DFT results

At the r2SCAN+rVV10 shifted to the HSE06 gap level, C₁₆H₁₄CuIN₂S₃ [P-1] shows a direct absorption edge (α = 1 μm⁻¹) of 3.08 eV, a calculated absorption onset relative to the band gap of 0.09 eV, a direct absorption edge (α = 10 μm⁻¹) of 3.47 eV, a coefficient of direct absorption for 589 nm light of 0.00 per μm and an ideal solar cell efficiency η (thickness L = 0.5 μm, direct absorption) of 3.5 %.
According to r2SCAN shifted to the HSE06 gap, Ba3GeO5 [R3m] has a direct absorption edge (α = 1 μm⁻¹) of 4.38 eV, a calculated absorption onset relative to the band gap of 0.28 eV, a direct absorption edge (α = 10 μm⁻¹) of 5.77 eV, a coefficient of direct absorption for 589 nm light of 0.00 per μm and an ideal solar cell efficiency η (thickness L = 0.5 μm, direct absorption) of 0.0 %.
According to r2SCAN shifted to the HSE06 gap, K₃PH₆ [Cmc2₁] has a direct absorption edge (α = 1 μm⁻¹) of 4.03 eV, a calculated absorption onset relative to the band gap of 0.32 eV, a direct absorption edge (α = 10 μm⁻¹) of 4.48 eV, a coefficient of direct absorption for 589 nm light of 0.00 per μm and an ideal solar cell efficiency η (thickness L = 0.5 μm, direct absorption) of 0.0 %.
At the r2SCAN shifted to the HSE06 gap with spin–orbit coupling level, NaAtO₂F₂ [Cmcm] shows a direct absorption edge (α = 1 μm⁻¹) of 4.98 eV, a calculated absorption onset relative to the band gap of 0.40 eV, a direct absorption edge (α = 10 μm⁻¹) of 4.98 eV, a coefficient of direct absorption for 589 nm light of 0.00 per μm and an ideal solar cell efficiency η (thickness L = 0.5 μm, direct absorption) of 0.0 %.
According to r2SCAN shifted to the HSE06 gap, CsNa₃U₄Mo₂O₂₀ [P-1] has a direct absorption edge (α = 1 μm⁻¹) of 3.79 eV, a calculated absorption onset relative to the band gap of 0.13 eV, a direct absorption edge (α = 10 μm⁻¹) of 4.05 eV, a coefficient of direct absorption for 589 nm light of 0.00 per μm and an ideal solar cell efficiency η (thickness L = 0.5 μm, direct absorption) of 0.3 %.
According to r2SCAN+U shifted to the HSE06 gap, SrMgNi(PO₄)₂ [P-1] has a direct absorption edge (α = 1 μm⁻¹) of 5.63 eV, a calculated absorption onset relative to the band gap of 0.23 eV, a direct absorption edge (α = 10 μm⁻¹) of 6.54 eV, a coefficient of direct absorption for 589 nm light of 0.00 per μm and an ideal solar cell efficiency η (thickness L = 0.5 μm, direct absorption) of 0.0 %.
At the r2SCAN shifted to the HSE06 gap level, Zn₂PtO₄ [P4₃22] shows a direct absorption edge (α = 1 μm⁻¹) of 3.79 eV, a calculated absorption onset relative to the band gap of 0.28 eV, a direct absorption edge (α = 10 μm⁻¹) of 4.07 eV, a coefficient of direct absorption for 589 nm light of 0.00 per μm and an ideal solar cell efficiency η (thickness L = 0.5 μm, direct absorption) of 0.5 %.
According to r2SCAN shifted to the HSE06 gap, Cs₂Ge₄O₇ [P-3m1] has a direct absorption edge (α = 1 μm⁻¹) of 4.61 eV, a calculated absorption onset relative to the band gap of 0.15 eV, a direct absorption edge (α = 10 μm⁻¹) of 4.70 eV, a coefficient of direct absorption for 589 nm light of 0.00 per μm and an ideal solar cell efficiency η (thickness L = 0.5 μm, direct absorption) of 0.0 %.